B₂CDyRh₂ [I4/mmm] by DFT (r2SCAN) -> unscreened plasma energy of free electrons 4.73 eV, least unscreened plasma energy over polarisations 4.40 eV, lowest plasmon 14.78 eV, sunlight absorbed by an opaque piece 45 %, daylight through a 10 nm film 25 %, width of hyperbolic range 0.00 eV
Ag₂AuCu [I4/mmm] by DFT (r2SCAN) -> unscreened plasma energy of free electrons 7.96 eV, least unscreened plasma energy over polarisations 7.71 eV, plasmonic quality −ε1/ε2 at 633 nm 4.6, sunlight absorbed by an opaque piece 17 %, daylight through a 10 nm film 54 %, width of hyperbolic range 0.00 eV
Ca₃Pd₂Sn₇ [Cmmm] by DFT (r2SCAN) -> unscreened plasma energy of free electrons 4.68 eV, least unscreened plasma energy over polarisations 2.96 eV, lowest plasmon 12.47 eV, plasmonic quality −ε1/ε2 at 633 nm 0.33, sunlight absorbed by an opaque piece 36 %, daylight through a 10 nm film 28 %
Au₃Ba₃Pd [Imm2] by DFT (r2SCAN) -> unscreened plasma energy of free electrons 2.83 eV, least unscreened plasma energy over polarisations 2.59 eV, lowest plasmon 7.29 eV, sunlight absorbed by an opaque piece 53 %, daylight through a 10 nm film 40 %, width of hyperbolic range 0.00 eV
Mg6Ga2Al [C2/m] by DFT (r2SCAN) -> unscreened plasma energy of free electrons 7.32 eV, least unscreened plasma energy over polarisations 7.04 eV, lowest plasmon 12.52 eV, plasmonic quality −ε1/ε2 at 633 nm 1.6, sunlight absorbed by an opaque piece 15 %, daylight through a 10 nm film 15 %
Al₂MnNiPt₂Ti₂ [P-4m2] by DFT (r2SCAN) -> unscreened plasma energy of free electrons 3.04 eV, lowest plasmon 17.87 eV, sunlight absorbed by an opaque piece 50 %, daylight through a 10 nm film 17 %, width of hyperbolic range 0.00 eV, mean interband ε2 from 800 to 2500 nm 19
Pt₂SnSr₅ [I4/mcm] by DFT (r2SCAN) -> unscreened plasma energy of free electrons 1.83 eV, least unscreened plasma energy over polarisations 1.77 eV, lowest plasmon 9.61 eV, sunlight absorbed by an opaque piece 53 %, daylight through a 10 nm film 35 %, width of hyperbolic range 0.00 eV
CaCoB [P4/nmm] by r²SCAN+rVV10 -> unscreened plasma energy of free electrons 1.82 eV, least unscreened plasma energy over polarisations 1.43 eV, lowest plasmon 10.70 eV, sunlight absorbed by an opaque piece 50 %, daylight through a 10 nm film 43 %, width of hyperbolic range 0.00 eV
Co₄HfTa [F-43m] by DFT (r2SCAN) -> unscreened plasma energy of free electrons 3.10 eV, lowest plasmon 18.50 eV, plasmonic quality −ε1/ε2 at 633 nm 0.04, sunlight absorbed by an opaque piece 37 %, daylight through a 10 nm film 16 %, mean interband ε2 from 800 to 2500 nm 53
BaNiZn₃ [Pm-3m] by DFT (r2SCAN) -> unscreened plasma energy of free electrons 2.85 eV, lowest plasmon 10.74 eV, sunlight absorbed by an opaque piece 51 %, daylight through a 10 nm film 17 %, mean interband ε2 from 800 to 2500 nm 14
Ge₃Ir₄SnY₂ [P-4m2] by DFT (r2SCAN) -> unscreened plasma energy of free electrons 3.89 eV, least unscreened plasma energy over polarisations 2.62 eV, lowest plasmon 18.63 eV, sunlight absorbed by an opaque piece 45 %, daylight through a 10 nm film 28 %, width of hyperbolic range 0.07 eV
FeSb₂Y [P4/nmm] by DFT (r2SCAN) -> unscreened plasma energy of free electrons 4.30 eV, least unscreened plasma energy over polarisations 1.55 eV, lowest plasmon 15.50 eV, sunlight absorbed by an opaque piece 47 %, daylight through a 10 nm film 31 %, width of hyperbolic range 0.00 eV